Simulation summary

We ran HSE on NaMnSb (space group P4/nmm) and found that its total magnetic moment is 0.00 μB/formula unit.

We ran HSE on MnCo<sub>3</sub>B<sub>2</sub> (space group Fmm2) and found that its total magnetic moment is 7.38 μB/formula unit.

We ran N12 on Sc4HfTiIn6 (space group I4/mmm) and found that its total magnetic moment is 0.00 μB/formula unit.

When Dy2O2Se (space group P-3m1) is calculated with r²SCAN (remark: 4f moments left out), the total magnetic moment is 0.00 μB/formula unit.

We ran r²SCAN+U on KCoSnO<sub>4</sub> (space group P2<sub>1</sub>/m) and found that its total magnetic moment is 0.00 μB/formula unit.

When TaW3N6 (space group Pmn21) is calculated with r²SCAN, the total magnetic moment is 0.00 μB/formula unit.

We ran GGA-PBEsol on Mg<sub>2</sub>Ni<sub>3</sub>Sn<sub>2</sub> (space group R3m) and found that its total magnetic moment is 0.00 μB/formula unit.

We ran HSEsol on CaIn<sub>4</sub>Te<sub>3</sub> (space group I4/mcm) and found that its total magnetic moment is 0.00 μB/formula unit.

When LiNbO3-type ZnTiO<sub>3</sub> is calculated with HSE, the total magnetic moment is 0.00 μB/formula unit.

When LiCoFe<sub>4</sub>O<sub>8</sub> (space group F-43m) is calculated with r²SCAN+U, the total magnetic moment is 16.00 μB/formula unit.

We ran HSE on NpAsS (space group P4/nmm) (remark: doubtful: the k-mesh, or the interpolation on it, may be too coarse; another spin order may be lower) and found that its total magnetic moment is 3.8 μB/formula unit.

When Li2NbOsO6 (space group R3) is calculated with LAK, the total magnetic moment is 0.00 μB/formula unit.

We ran r²SCAN on MnZn3 (space group Pm-3m) (remark: not the ground state) and found that its total magnetic moment is 3.09 μB/formula unit.

We ran r²SCAN+rVV10 on Cs<sub>5</sub>Y<sub>6</sub>CuSe<sub>12</sub> (space group P2<sub>1</sub>/m) and found that its total magnetic moment is 0.00 μB/formula unit.

We ran r²SCAN on Ti<sub>2</sub>VRu (space group P4/mmm) and found that its total magnetic moment is 0.00 μB/formula unit.

When LiAuIn (space group P6<sub>3</sub>/mmc) is calculated with r²SCAN, the total magnetic moment is 0.00 μB/formula unit.

When TlAuSe (space group Pnma) is calculated with optB86b-vdW, the total magnetic moment is 0.00 μB/formula unit.

We ran OFR2 on Cu<sub>2</sub>NiSn (space group Fm-3m) and found that its total magnetic moment is 0.00 μB/formula unit.

When FeCo<sub>5</sub>Al<sub>4</sub> (space group P4/mmm) is calculated with r²SCAN, the total magnetic moment is 5.61 μB/formula unit.

When Ti3ReAu2 (space group P4/mmm) is calculated with GGA-PBEsol (remark: another spin order may be lower), the total magnetic moment is 0.83 μB/formula unit.

When LaTa<sub>2</sub>O<sub>5</sub>N (space group P4/mmm) is calculated with r²SCAN, the total magnetic moment is 0.00 μB/formula unit.

We ran HSE06+D3 on LiMgZnGaTe<sub>4</sub> (space group I-4) and found that its total magnetic moment is 0.00 μB/formula unit.

We ran r²SCAN on MgMnCu2S4 (space group I-42m) and found that its total magnetic moment is 3.00 μB/formula unit.

We ran r²SCAN on LiMnIrH<sub>6</sub> (space group F-43m) and found that its total magnetic moment is 0.00 μB/formula unit.